With r2SCAN, we obtain for AsSeI (P3m1) a net magnetic moment per f.u. of 0.00 Bohr magnetons.
Calculations on Al1 Mo3 Se3 (P63/m) with r2SCAN yield a net magnetic moment per f.u. of 0.00 Bohr magnetons.
Calculations on C1 N2 Nb2 V1 (I4mm) with r2SCAN (remark: another spin order may be lower) yield a net magnetic moment per f.u. of 1.84 Bohr magnetons.
With r²SCAN+rVV10, we obtain for Al1 As1 Se1 Zn1 (P-3m1) a net magnetic moment per f.u. of 0.00 Bohr magnetons.
With r²SCAN+SOC, we obtain for Co5Al2In (I4/mmm) (remark: another spin order may be lower) a net magnetic moment per f.u. of 6.01 Bohr magnetons.
With r2SCAN, we obtain for Al1 Sb1 (P42/mnm) a net magnetic moment per f.u. of 0.00 Bohr magnetons.
With r2SCAN, we obtain for Lu1 Ni2 Si3 (I4/mmm) (remark: the magnetic order is undecided) a net magnetic moment per f.u. of 0.00 Bohr magnetons.
Calculations on MoVSe2Te2 (P3m1) with rVV10 (remark: another spin order may be lower) yield a net magnetic moment per f.u. of 0.88 Bohr magnetons.
With r2SCAN, we obtain for Fe7 Mn1 (Fm-3m) a net magnetic moment per f.u. of 23.39 Bohr magnetons.
With r2SCAN, we obtain for As3 Cu8 Se1 (Pmma) a net magnetic moment per f.u. of 0.00 Bohr magnetons.
Calculations on Re1 S2 Se2 Sn1 (C2/m) with mBEEF (remark: another spin order may be lower) yield a net magnetic moment per f.u. of 2.51 Bohr magnetons.
Calculations on Pb2CdTeO6 (C2/c) with r2SCAN yield a net magnetic moment per f.u. of 0.00 Bohr magnetons.
With r2SCAN, we obtain for Co5 Sc1 (F-43m) a net magnetic moment per f.u. of 7.88 Bohr magnetons.
Calculations on Mo1 Re1 Te4 (P-6m2) with rVV10 yield a net magnetic moment per f.u. of 0.48 Bohr magnetons.
With r2SCAN, we obtain for F6 Nb1 Zn1 (P21) a net magnetic moment per f.u. of 0.00 Bohr magnetons.
With HISS, we obtain for Ba2 O3 V1 (C2/m) a net magnetic moment per f.u. of 0.00 Bohr magnetons.
With r2SCAN, we obtain for ScZrPS (R3m) a net magnetic moment per f.u. of 0.00 Bohr magnetons.
Calculations on Cs2SiI6 (Fm-3m) with r²SCAN+rVV10 yield a net magnetic moment per f.u. of 0.00 Bohr magnetons.
Calculations on H6 Na1 Pr1 Ru1 (P4/nmm) with r2SCAN (remark: another spin order may be lower) yield a net magnetic moment per f.u. of 2.00 Bohr magnetons.
With optB88-vdW, we obtain for full-Heusler Fe2MnSi (remark: in its own antiferromagnetic order) a net magnetic moment per f.u. of 0.00 Bohr magnetons.
With HSEsol, we obtain for Cr1 Hf3 N6 Ti2 (Pm) (remark: another spin order may be lower) a net magnetic moment per f.u. of 2.35 Bohr magnetons.
Calculations on Be1 Mn1 O4 Rb2 (C2) with PBE yield a net magnetic moment per f.u. of 3.00 Bohr magnetons.
Calculations on La1 O4 W1 (Cmc21) with r2SCAN (remark: the magnetic order is undecided) yield a net magnetic moment per f.u. of 0.20 Bohr magnetons.
With r²SCAN+U, we obtain for clinopyroxene CaFeGe2O6 a net magnetic moment per f.u. of 0.00 Bohr magnetons.
Calculations on Ag2 Mn1 Se4 Sn1 (I-42m) with HISS (remark: other calculations of this phase find no net moment) yield a net magnetic moment per f.u. of 5.00 Bohr magnetons.
With r2SCAN, we obtain for Cu8 Ga4 Mn2 Sc1 Ti1 (I4/mmm) (remark: another spin order may be lower) a net magnetic moment per f.u. of 7.73 Bohr magnetons.
With r2SCAN, we obtain for Ba3 Ir1 Na1 O9 Ru1 (P63mc) a net magnetic moment per f.u. of 0.00 Bohr magnetons.
Calculations on ZnMn4Se2Te3 (I-4m2) with HSE06 (remark: another spin order may be lower) yield a net magnetic moment per f.u. of 20.00 Bohr magnetons.
With r2SCAN, we obtain for Co1 Fe1 Mn1 Si1 (F-43m) a net magnetic moment per f.u. of 4.01 Bohr magnetons.
With PBE, we obtain for I1 O4 Pr4 Sb1 (Cmmm) (remark: 4f moments left out) a net magnetic moment per f.u. of 0.00 Bohr magnetons.
Calculations on Se4 V1 Zr1 (P21) with r2SCAN (remark: another spin order may be lower) yield a net magnetic moment per f.u. of 1.04 Bohr magnetons.
Calculations on SnMo2Se5 (P21/c) with r²SCAN+rVV10 yield a net magnetic moment per f.u. of 0.00 Bohr magnetons.